Simulation summary

We ran r2SCAN+rVV10 on Ba3LaS4 [#65] and found that its R(450 nm) is 13 %, its R(550 nm) is 8 %, its R(633 nm) is 5 % and its R(650 nm) is 5 %.

When KHIF [#8] is calculated with r2SCAN+rVV10, the average QTAIM atomic volume of K is 21.2 Å³, the average QTAIM atomic volume of H is 1.8 Å³, the average QTAIM atomic volume of I is 54.8 Å³ and the average QTAIM atomic volume of F is 17.4 Å³.

We ran PBEsol+DMFT on V3Se4 (010) [#12] (6.7 Å thick) (remark: not the ground state) and found that its largest paramagnetic-state d-shell local moment at long times is 2.564 Bohr magnetons and its maximum instantaneous local moment of a d shell is 2.876 Bohr magnetons.

When Pd6Ag3Sb [#11] is calculated with HSE, the theoretical band gap is 0.00 eV.

When Cu9Ag [#47] is calculated with r²SCAN, the R(450 nm) is 58 %, the R(550 nm) is 67 %, the R(633 nm) is 72 % and the R(650 nm) is 74 %.

We ran r²SCAN on Ni2B [P-1] and found that its 3d-projected local density of states at the Fermi level per eV per nickel atom is 0.51 and its 2p-projected local density of states at the Fermi level per eV per boron atom is 0.21.

We ran r²SCAN on Ga2SbP [#122] (300 K) and found that its wavenumber below which modes carry 50% of the heat in a polycrystal with 100 nm grains is 66 1/cm and its wavenumber below which modes carry 90% of the heat in a polycrystal with 100 nm grains is 159 1/cm.

When silicon substituting for gallium in MnRuFeGa [#160] (substitution level 1/8) is calculated with PBEsol+DMFT, the largest paramagnetic-state d-shell local moment at long times is 2.838 Bohr magnetons and the maximum instantaneous local moment of a d shell is 3.161 Bohr magnetons.

When Y6Mg5Ga [#65] is calculated with r²SCAN, the reflectance dip wavelength is 490 nm and the reflectivity at the dip is 51 %.

We ran r²SCAN on CaScSi3O8(OH) [P-1] and found that its energy separation between the two highest valence bands is 0.02 eV.

When SrPtZn [#187] is calculated with r²SCAN, the K0 is 65 GPa.

We ran r²SCAN on ScHfAl [P63/mmc] and found that its first-neighbor distance r(Sc–Al) is 2.79 Å and its shortest Hf–Hf bond length is 3.01 Å.

When Ca2Mg12Al7 [#147] is calculated with r²SCAN, the formation energy from the elements is -0.04 eV per atom.

When Se on P's site next to Si on In's site in zinc-blende InP [F-43m] is calculated with HSE, the binding energy for Se_P[+] + Si_In[+] → (Se_P–Si_In)[2+] (energy released on pairing) is -0.58 eV.

We ran r²SCAN on TiRh3 [#221] and found that its absolute Raman scattering efficiency of the strongest line is 0 ×10⁻⁹ per cm per sr and its total Raman efficiency S_tot is 0 ×10⁻⁹ per cm per sr.

We ran r²SCAN on Mg3Zn2 [#136] and found that its ε″ (interband, 3 eV) is 6.0 and its ε″ (interband, 5 eV) is 1.2.